r2SCAN gives orthorhombic C₅La₄ [#55] an electrons per atom (filled shells, La 5d) of 1.9, a band centre from the Fermi level (filled shells, La 5d) of -2.45 eV, an electrons per atom (filled shells, La 4f) of 0.2, a band centre from the Fermi level (filled shells, La 4f) of -2.16 eV, an electrons per atom (filled shells, C 2p) of 3.0 and a band centre from the Fermi level (filled shells, C 2p) of -3.72 eV.

r2SCAN gives monoclinic FeSbTi₂ [#11] a field gradient Vzz (Fe) of -3.30 ×10²¹ V/m², a field gradient's asymmetry (Fe) of 0.68, a field gradient Vzz (Sb) of 9.43 ×10²¹ V/m², a field gradient's asymmetry (Sb) of 0.15, a quadrupole coupling size (Sb) of 124 MHz and a highest NQR line (Sb) of 37.0 MHz.

r2SCAN predicts that monoclinic Ga₃Sc₃Zn [#12] (remark: metallic, and in good metals electrons carry most of the heat) has a bulk over shear modulus of 1.51, a longitudinal sound speed of 5.63 km/s, a transverse sound speed of 3.34 km/s, a mean sound speed of 3.70 km/s, a Debye temperature of 414 K and a minimum lattice thermal conductivity of 0.97 W/(m K).

r2SCAN-L predicts that a sheet of Sn2SeTe has an electron affinity of 3.4 eV.

r2SCAN+rVV10 gives Cmce LaOS(111) on P4/nmm LaOF(101), fit 3 a work of separation of 0.815 J/m², a shortest distance across of 2.33 Å and an interface dipole of -0.370 eV.

r2SCAN+U predicts that monoclinic Ba₂CuO₈P₂ [#12] has an energy above hull of 0.0 meV/atom and a density of 4.21 g/cm³.

r2SCAN gives the (001) surface plane of orthorhombic NZnZr₃ [#63] a surface energy of 2.0 J/m².

r2SCAN + spin-orbit coupling gives electrons in Bi2GeS4 [R-3m] (remark: The undoped crystal's own electrons and holes change the coefficient by 10 μV/K or more up to 10¹⁸ per cm³ at 600 K and up to 10¹⁹ at 900 K, and the second set's often at heavier doping and lower temperature too. Those values hang on the gap, and on giving electrons and holes the same relaxation time. r2SCAN usually makes a gap too narrow. HSE06 gives these bands a gap of 0.73 eV) a highest power factor over relaxation time (with a coefficient of at least 100 microvolt per K, 900 K) of 11 ×10¹⁰ W/(m K² s).

r2SCAN+rVV10 predicts that monoclinic Cs₄Se₆SiSn [#8] has a distance to the next valence band of 0.01 eV.

HSE06 predicts that monoclinic La₄O₃₀Si₄Ti₉ [#12] has a sizes of the largest moments within atomic spheres (Ti) of 0.70 μB.

r2SCAN+U gives SrNiTeO6 [P312] a nearest neighbours (Ni–O) of 1.87 Å, a nearest neighbours (Te–O) of 1.93 Å and a nearest neighbours (Sr–O) of 2.52 Å.

r2SCAN with HSE06 band edges predicts that Mo on Zn's site in ZnMo2O7 [P21] (in the growth that favours it most) has a formation energy with Fermi level at valence band top (charge +4) of -6.67 eV, a formation energy with Fermi level at valence band top (charge +3) of -4.94 eV, a formation energy with Fermi level at valence band top (charge +2) of -2.95 eV, a formation energy with Fermi level at valence band top (charge +1) of -0.31 eV, a formation energy with Fermi level at valence band top (charge 0) of 3.48 eV and a formation energy with Fermi level at valence band top (charge -1) of 7.73 eV.

r2SCAN with HSE06 band edges predicts that a substitutional gadolinium impurity at the lithium site (GdLi) in gamma-BLiO₂ (in the growth that favours it most) has a formation energy with Fermi level at valence band top (charge -4) of 41.58 eV.

r2SCAN+rVV10 predicts that orthorhombic CsGdS₄Si [#19] (at 300 K) has a median speed (heat carriers along the best direction) of 1.2 km/s and a median lifetime (heat carriers along the best direction) of 7.9 ps.

r2SCAN + spin-orbit coupling gives monoclinic MoP₄ [#15] (remark: The undoped crystal's own electrons and holes change the coefficient by 10 μV/K or more up to 10²⁰ per cm³ at 300 K, up to 10²⁰ at 600 K and up to 10²⁰ at 900 K, and the second set's often at heavier doping and lower temperature too. Those values, of which some even have their sign reversed, hang on the overlap, and on giving electrons and holes the same relaxation time. r2SCAN can close a real gap. HSE06 gives these bands a gap of 0.03 eV) a undoped Seebeck coefficient (300 K) of -14 μV/K, a undoped Seebeck coefficient (600 K) of -19 μV/K and a undoped Seebeck coefficient (900 K) of -16 μV/K.

r2SCAN + spin-orbit coupling gives holes in monoclinic Bi₂F₄O [#15] a Seebeck coefficient at 600 K (doping 1e+18 per cm³) of 762 μV/K, a Seebeck coefficient at 600 K (doping 1e+19 per cm³) of 564 μV/K, a Seebeck coefficient at 600 K (doping 1e+20 per cm³) of 366 μV/K and a Seebeck coefficient at 600 K (doping 1e+21 per cm³) of 170 μV/K.

r2SCAN + spin-orbit coupling gives orthorhombic B₆Rh₈Sr₃ [#69] (remark: The undoped crystal's own electrons and holes change the coefficient by 10 μV/K or more up to 10²¹ per cm³ at 300 K, up to 10²¹ at 600 K and up to 10²¹ at 900 K, and the second set's often at heavier doping and lower temperature too. Those values, of which some even have their sign reversed, hang on the overlap, and on giving electrons and holes the same relaxation time. r2SCAN can close a real gap. HSE06 gives these bands no gap) a undoped Seebeck coefficient (300 K) of 2 μV/K, a undoped Seebeck coefficient (600 K) of 2 μV/K and a undoped Seebeck coefficient (900 K) of 2 μV/K.

HISS predicts that the (100) surface plane of tetragonal Cu₂Si₂Yb [#139] (7.8 Å film) (remark: doubtful: it includes the strain energy of another functional's geometry) has a surface energy of 1.4 J/m².

r2SCAN+U predicts that rhombohedral Mg₂O₁₅Ti₅Zn₃ [#148] has an energy above competing phases of 6 meV/atom.

r2SCAN+U gives monoclinic Fe₄O₉Ti₂ [#9] a volume of 10 Å³ per atom.

r2SCAN predicts that B2 ScZn [Pm-3m] has a rms displacement along one axis at 0 K (Sc) of 0.048 Å and a rms displacement along one axis at 0 K (Zn) of 0.049 Å.

r2SCAN gives cubic Ni₃Te₄V [#215] a permittivity at 633 nm (ε1) of 0.04 and a permittivity at 633 nm (ε2) of 15.

r2SCAN gives tetragonal Au₅InSi [#123] a formation energy of -0.1 eV per atom.

r2SCAN predicts that YNiRu2C [P4/mmm] has a bulk modulus of 208 GPa.